- CdAlAsSe (#160): r²SCAN+rVV10 and r²SCAN (remark: signs depend on the cell's orientation) piezo constant e15 -0.05 C/m², piezo constant e22 -0.07 C/m², piezo constant e31 -0.04 C/m², piezo constant e33 0.23 C/m²
- Zn4Se3S (#215): DFT-r2SCAN (remark: signs depend on the cell's orientation) piezo constant e14 -0.03 C/m²
- Cu4HfSe4 (#121): DFT-r2SCAN (remark: signs depend on the cell's orientation) piezo constant e14 0.00 C/m², piezo constant e36 -0.10 C/m²
- wurtz-kesterite Li2ZnSnS4: DFT-r2SCAN (remark: signs depend on the cell's orientation) piezo constant e11 -0.28 C/m², piezo constant e12 0.15 C/m², piezo constant e13 0.18 C/m², piezo constant e15 -0.01 C/m², piezo constant e24 0.01 C/m², piezo constant e26 0.15 C/m²
- GaSbO4 (gallium antimonate) (#109): DFT-r2SCAN (remark: signs depend on the cell's orientation) piezo constant e15 -0.01 C/m², piezo constant e31 0.03 C/m², piezo constant e33 0.11 C/m²
- Ba4OBr6 (#186): r²SCAN+rVV10 and r²SCAN (remark: signs depend on the cell's orientation) piezo constant e15 0.02 C/m², piezo constant e31 0.07 C/m², piezo constant e33 -0.26 C/m²
- Bi6HfO8(PO4)2 (#5): DFT-r2SCAN (remark: signs depend on the cell's orientation) piezo constant e34 1.01 C/m², piezo constant e36 -0.54 C/m²
- BaGa2SiSe6 (#1): r²SCAN+rVV10 and r²SCAN (remark: signs depend on the cell's orientation) piezo constant e31 -0.07 C/m², piezo constant e32 -0.05 C/m², piezo constant e33 -0.42 C/m², piezo constant e34 -0.24 C/m², piezo constant e35 -0.05 C/m², piezo constant e36 -0.11 C/m²
- CdZn4S5 (P3m1): DFT-r2SCAN (remark: signs depend on the cell's orientation) piezo constant e15 -0.15 C/m², piezo constant e22 0.08 C/m², piezo constant e31 -0.15 C/m², piezo constant e33 0.20 C/m²
- Y3MnAlS7 (P63): r²SCAN and HSE06 (remark: signs depend on the cell's orientation) piezo constant e14 0.04 C/m², piezo constant e15 0.00 C/m², piezo constant e31 -0.16 C/m², piezo constant e33 -1.14 C/m²
- VP2S6 (P1): r²SCAN+rVV10 and HSE06 (remark: signs depend on the cell's orientation) piezo constant e21 -0.16 C/m², piezo constant e22 -0.11 C/m², piezo constant e23 0.00 C/m², piezo constant e24 0.06 C/m², piezo constant e25 -0.08 C/m², piezo constant e26 0.02 C/m²
- Ga3AsS3 (#8): DFT-r2SCAN (remark: signs depend on the cell's orientation) piezo constant e11 0.05 C/m², piezo constant e12 0.14 C/m², piezo constant e13 0.00 C/m², piezo constant e15 0.07 C/m², piezo constant e24 0.26 C/m², piezo constant e26 0.19 C/m²
- BiGaO3 (#161): DFT-r2SCAN (remark: signs depend on the cell's orientation) piezo constant e15 3.27 C/m², piezo constant e22 1.59 C/m², piezo constant e31 2.72 C/m², piezo constant e33 3.49 C/m²
- Na5Er4Si4O16F (I-4): DFT-r2SCAN (remark: signs depend on the cell's orientation) piezo constant e14 -0.07 C/m², piezo constant e15 -0.01 C/m², piezo constant e31 -0.33 C/m², piezo constant e36 -0.08 C/m²
- MgZrO3 (magnesium zirconium trioxide) (#161): DFT-r2SCAN (remark: signs depend on the cell's orientation) piezo constant e15 0.68 C/m², piezo constant e22 0.40 C/m², piezo constant e31 -0.61 C/m², piezo constant e33 -0.55 C/m²
- weberite-type Y3TaO7 (#20): DFT-r2SCAN (remark: signs depend on the cell's orientation) piezo constant e14 -0.12 C/m², piezo constant e25 0.03 C/m², piezo constant e36 -0.27 C/m²
- C6H5O3PSn (tin(II) phenylphosphonate) (#9): r²SCAN+rVV10 and r²SCAN (remark: signs depend on the cell's orientation) piezo constant e11 0.21 C/m², piezo constant e12 0.02 C/m², piezo constant e13 0.09 C/m², piezo constant e15 -0.07 C/m², piezo constant e24 -0.01 C/m², piezo constant e26 0.04 C/m²
- Sn(PF6)F (#1): r²SCAN+rVV10 and r²SCAN (remark: signs depend on the cell's orientation) piezo constant e21 -0.14 C/m², piezo constant e22 -0.02 C/m², piezo constant e23 0.02 C/m², piezo constant e24 0.06 C/m², piezo constant e25 -0.11 C/m², piezo constant e26 0.10 C/m²
- Ni2Fe3P6TeO24 (#146): r²SCAN+U and HSE06 (remark: signs depend on the cell's orientation) piezo constant e11 -0.08 C/m², piezo constant e14 0.01 C/m², piezo constant e15 0.02 C/m², piezo constant e22 -0.16 C/m², piezo constant e31 0.21 C/m², piezo constant e33 0.27 C/m²
- Sr3CaNi2W2O12 (#1): r²SCAN+U and HSE06 (remark: signs depend on the cell's orientation) piezo constant e31 0.10 C/m², piezo constant e32 -0.14 C/m², piezo constant e33 0.04 C/m², piezo constant e34 -0.11 C/m², piezo constant e35 -0.05 C/m², piezo constant e36 0.00 C/m²
- Tl3Cu3Ta2S8 (#5): r²SCAN+rVV10 and r²SCAN (remark: signs depend on the cell's orientation) piezo constant e14 0.01 C/m², piezo constant e16 -0.11 C/m², piezo constant e21 -0.07 C/m², piezo constant e22 0.04 C/m², piezo constant e23 0.23 C/m², piezo constant e25 -0.03 C/m²
- AgAlGeSe4 (#82): r²SCAN+rVV10 and r²SCAN (remark: signs depend on the cell's orientation) piezo constant e14 0.15 C/m², piezo constant e15 -0.04 C/m², piezo constant e31 0.00 C/m², piezo constant e36 0.11 C/m²
- AgCd2GaTe4 (I-42m): r²SCAN+rVV10 and r²SCAN (remark: signs depend on the cell's orientation) piezo constant e14 -0.11 C/m², piezo constant e36 -0.02 C/m²
- MnInAlF6 (P312): r²SCAN+U and HSE06 (remark: signs depend on the cell's orientation) piezo constant e14 0.01 C/m², piezo constant e22 -0.41 C/m²